Computed values

CoFe₃NiPd [Amm2] by r2SCAN (remark: another spin order may be lower) => total magnetic moment 11.24 μB/formula unit
Ba₂O₆SrW [Fm3̄m] by r2SCAN => total magnetic moment 0.00 μB/formula unit
BaCo₂F₈Sb [P1̄] by r²SCAN+U => total magnetic moment 5.00 μB/formula unit
AsSb₃Te₆ [P2₁/m] by r2SCAN => total magnetic moment 0.00 μB/formula unit
KNaSnSr [F4̄3m] by r2SCAN => total magnetic moment 0.00 μB/formula unit
Cl₂I₂La₈Ru₃ [C2/m] by r²SCAN+rVV10 => total magnetic moment 0.00 μB/formula unit
LuNaTe₂ [R3̄m] by r²SCAN+rVV10 => total magnetic moment 0.00 μB/formula unit
Ce2AmN3 [Immm] by r2SCAN => total magnetic moment 0.00 μB/formula unit
F₅KRbSb [Cmcm] by HSEsol => total magnetic moment 0.00 μB/formula unit
MgMn₅SSe₅ [Cm] by HSE06 (remark: not the ground state) => total magnetic moment 25.00 μB/formula unit
N₄Ra₃W [Pbca] by r2SCAN => total magnetic moment 0.00 μB/formula unit
K3ScAs2 [Ibam] by r2SCAN => total magnetic moment 0.00 μB/formula unit
CrZn₇ [Fm3̄m] by r2SCAN => total magnetic moment 0.00 μB/formula unit
MnFe2Si [Fm-3m] by PBE (remark: other calculations of this phase find no net moment) => total magnetic moment 3.01 μB/formula unit
Cr5O12 [Pbcn] by r²SCAN+U => total magnetic moment 0.00 μB/formula unit
Te₆Th₂Tl [Immm] by r²SCAN+rVV10 => total magnetic moment 0.00 μB/formula unit
As₂CuTb [P4/nmm] by PBEsol (remark: other calculations of this phase find no net moment) => total magnetic moment 6.05 μB/formula unit
germanium(IV) selenide (GeSe₂) [P4₂/nmc] by r2SCAN => total magnetic moment 0.00 μB/formula unit
LiMg2Au [F-43m] by r2SCAN => total magnetic moment 0.00 μB/formula unit
La₃Si₂ [P4/mbm] by revPBE+D3 => total magnetic moment 0.00 μB/formula unit
GaNbO2 [P-6m2] by r2SCAN => total magnetic moment 0.00 μB/formula unit
Nb₄Sb₂Si [I4/mcm] by PBE => total magnetic moment 0.00 μB/formula unit
CoIr₂Pt [P4mm] by r2SCAN (remark: doubtful; other calculations of this phase find no net moment) => total magnetic moment 1.63 μB/formula unit
CoGaRe₂ [Fm3̄m] by PBE (remark: another spin order may be lower) => total magnetic moment 1.15 μB/formula unit